Task: estimate the r²SCAN+rVV10 result for cubic CoSe2 in Pa-3, cubic.
Answer: conventional cell volume 200.4 Å³, number of atoms in the cell 12 and volume per atom 16.70 Å³

Q: What does TM give for MnTe in Fm-3m (remark: not the ground state)?
A: The conventional cell volume (Z = 4) is 182.9 Å³.

Q: What does PET-OMat-S (machine-learned potential) give for orthorhombic ordered Cd0.8Zn0.2S0.8Se0.2 in Imm2, orthorhombic?
A: The conventional cell volume is 511.2 Å³ and the number of atoms in the cell is 20.

Task: estimate the PBE result for trigonal PbGe5 in P3m1, trigonal.
Answer: conventional cell volume 161.6 Å³ and number of atoms in the cell 6

Task: estimate the PBE+D3(BJ) result for monoclinic WMoSTeSe2 in Pm, monoclinic.
Answer: conventional cell volume 245.6 Å³ and number of formula units Z 2

Q: What does revPBE give for tetragonal CaAu2O4 in I4_1/a, tetragonal?
A: The conventional cell volume (Z = 4) is 387.3 Å³.

Q: What does PBE give for orthorhombic Lu2Co3Al5 in Ibam, orthorhombic?
A: The conventional cell volume is 640.8 Å³, the number of formula units Z is 4 and the volume per atom is 16.02 Å³.

Q: What does r2SCAN give for weberite-type La3NbO7 in Pnma, orthorhombic?
A: The conventional cell volume is 666.2 Å³ and the number of atoms in the cell is 44.

Q: What does r2SCAN give for cubic HfCu4Au in F-43m, cubic?
A: The conventional cell volume is 326.9 Å³ and the number of formula units Z is 4.

Q: What does rev-vdW-DF2 give for hexagonal BaSn5 in P6/mmm, hexagonal?
A: The conventional cell volume (6 atoms) is 189.0 Å³ and the volume per atom is 31.50 Å³.

Q: What does HSE06 give for Ti3Ir in Immm?
A: The conventional cell volume (8 atoms) is 123.8 Å³ and the volume per atom is 15.47 Å³.

Q: What does r²SCAN+rVV10 give for NbS2Br2 in C2/m?
A: The conventional cell volume (Z = 4) is 486.2 Å³.